| compound | space group | system | functional | remark | effective mass of electrons [mₑ] |
|---|---|---|---|---|---|
| monoclinic Ca6S5 | C2/m, #12 | - | r2SCAN+rVV10 | - | 0.61 |
| cubic Na3PaF8 | Pm-3m, #221 | - | r²SCAN | - | 43.00 |
| orthorhombic RbCaScF6 | Imma, #74 | - | r²SCAN | - | 0.66 |
| MgTiSn(PO4)3 | R3c | - | r2SCAN+U | - | 0.55 |
| monoclinic C16H19NO2 | P21, #4 | - | r2SCAN+rVV10 | - | 4.50 |
| orthorhombic KCuZnF6 | Imma, #74 | - | r²SCAN | - | 3.40 |
| monoclinic SnZn3Se2STe | Cm, #8 | - | PBEsol | - | 0.24 |
| rhombohedral BaMgS2O8 | R-3, #148 | - | LDA | - | 0.49 |
| monoclinic ZnSb2O6 | C2/m, #12 | at 10 GPa | HSE06 | - | 0.28 |
| SrPS4 | P-1 | - | r2SCAN+rVV10 | - | 2.60 |
| triclinic C18H34MnN4O14 | P-1, #2 | - | r2SCAN+rVV10 | - | 7.90 |
| orthorhombic Fr2Ag2HfSe4 | C222, #21 | - | r2SCAN+rVV10 | - | 0.31 |
| BaYAuTe3 | P21/m | - | r2SCAN+rVV10 | - | 0.40 |
| monoclinic Rb2Pt(CO3)2 | C2/m, #12 | - | r²SCAN | - | 0.91 |
| half-Heusler TaIrSn | - | - | AK13 | - | 0.29 |
| HgIn2Te3Se | Cm | - | mBEEF | - | 0.11 |
| monoclinic Sn3S2BrCl | Cm, #8 | - | r2SCAN-L | - | 0.30 |
| monoclinic SbAs3Te6 | P21/m, #11 | +3.6% biaxial strain in the (001) plane, other dimensions held | PBEsol | doubtful: it relaxed to a cell whose proportions differ from the given one's by over 8% | 0.12 |
| Ac(CN2)Cl | P21/m | - | r²SCAN | - | 1.40 |
| BaNdGaO4 | P212121 | - | r²SCAN | - | 0.92 |
| cubic Ba2YAuO6 | Fm-3m, #225 | - | HLE16 | doubtful | 0.44 |
| Ba5Ti2As6 | Pbam | - | r2SCAN+rVV10 | - | 1.20 |
| rhombohedral Li2TeBr6 | R-3, #148 | - | rev-vdW-DF2 | - | 1.06 |
| Al4SiC4 | P63mc | - | PBEsol+D3(BJ) | - | 0.32 |